When CsAg₂RhF₆ [R3̄] (+1.6% axial strain in the [112̄0] direction) is calculated with DFT (PBEsol) (remark: without LO-TO splitting), the highest Γ-point phonon frequency is 498 cm^-1.

When conduction-band electrons in ordered In₀.₂₅Al₀.₇₅As [P4̄3m] is calculated with HSE06 + spin-orbit coupling, the Seebeck coefficient at 900 K and a carrier concentration of 1e+18 cm⁻³ is -648 μV K⁻¹, the Seebeck coefficient at 900 K and a carrier concentration of 1e+19 cm⁻³ is -451 μV K⁻¹, the Seebeck coefficient at 900 K and a carrier concentration of 1e+20 cm⁻³ is -261 μV K⁻¹ and the Seebeck coefficient at 900 K and a carrier concentration of 1e+21 cm⁻³ is -115 μV K⁻¹.

When the TiRu(110) (Pm3̄m)/La₂Zr₂O₇(110) (Fd3̄m) interface is calculated with r2SCAN+rVV10 with HSE06 band edges (remark: this method failed a lab check: a barrier's change between two metals on one substrate), the electron injection barrier is 1.50 eV and the hole injection barrier is 4.05 eV.

When Y₄ZnIn₃ [P4/mmm] is calculated with DFT (r2SCAN), the main component Vzz of the EFG tensor at Zn is 3.01 ×10²¹ V/m², the η of the EFG at Zn is 0.00, the absolute value of eQV_zz/h at the zinc nucleus is 8.88 MHz and the highest nuclear quadrupole resonance frequency of zinc is 2.66 MHz.